With r²SCAN, we obtain for La2RhAu3Al4 in P-4m2 a states at the Fermi level of 0.58 per eV per atom.
Calculations on AlIn6Sb7 in R3m (+2% uniaxial strain along [0001], other dimensions held) with PBEsol+D3 yield a theoretical band gap of 0.0 eV.